compound	space group	case	functional	remark	formation energy for E_F in the middle of the band gap [eV]
Ca2Al2O5	Fmmm	interstitial O, in the growth that favours it most	r²SCAN with HSE06 band edges	further charges may be stable	1.44
Cu2CdSiSeS3	Cm	F on S's site, site 4b at 0.36 0.28 0.23, in the growth that favours it most	r²SCAN with HSE06 band edges	further charges may be stable	1.42
BaMg3TiN4	Cm	Ti on Mg's site, site 2a at 0.65 0 0.83, in the growth that favours it most	r²SCAN with HSE06 band edges	-	-0.31
Ba₃TiS₅	I4/mcm	Ti vacancy (VTi), in the growth that favours it most	r²SCAN+rVV10 with HSE06 band edges	further charges may be stable	1.92
Ca₈AsP₃I₄	R-3m	O-on-I substitution (OI), site 9d at 0.5 0 0.5, in the growth that favours it most	r²SCAN+rVV10 with HSE06 band edges	further charges may be stable	2.46
Cd4TeSe3	R3m	F on Se's site, site 3a at 0 0 0.06, in the growth that favours it most	r²SCAN+rVV10 with HSE06 band edges	further charges may be stable	1.08
ordered Ga₀.₂₅Al₀.₇₅N	P-43m	Nd-on-Ga substitution (NdGa), in the growth that favours it most	r²SCAN with HSE06 band edges	-	3.00
Ag6SiO4(SeO4)	I41/amd	C on O's site, site 16h at 0 0.06 0.82, in equilibrium with the phases into which the crystal would decompose	r²SCAN with HSE06 band edges	-	9.10